Computed values

La6YMg2 (Fmmm) by DFT (r2SCAN) → logarithmic volume derivative of the magnetic moment 5.17, hydrostatic bulk modulus 24.7 GPa
Sc-Ag-Al compound Sc12AgAl3 (P4/mmm) by DFT (r2SCAN) → logarithmic volume derivative of the magnetic moment 0.62, hydrostatic bulk modulus 65.1 GPa
Cu2Fe3O24P6Ti (P1) by r2SCAN+U → logarithmic volume derivative of the magnetic moment -0.08, hydrostatic bulk modulus 125 GPa
NbFeGa (Imma) by DFT (r2SCAN) → logarithmic volume derivative of the magnetic moment 1.60, hydrostatic bulk modulus 164 GPa
NiMn2S4 (Fd-3m) by DFT (r2SCAN) → logarithmic volume derivative of the magnetic moment 1.12, hydrostatic bulk modulus 76.9 GPa
Ni9Pt2Sb (P4/mmm) by DFT (r2SCAN) → logarithmic volume derivative of the magnetic moment 2.15, hydrostatic bulk modulus 204 GPa
Fe-Ni-Zn compound FeNi5Zn4 (P4/mmm) by DFT (r2SCAN) → logarithmic volume derivative of the magnetic moment 0.78, hydrostatic bulk modulus 169 GPa
yttrium gallium arsenide Y6GaAs2 (P-62m) by r2SCAN+rVV10 → logarithmic volume derivative of the magnetic moment 0.39, hydrostatic bulk modulus 68.3 GPa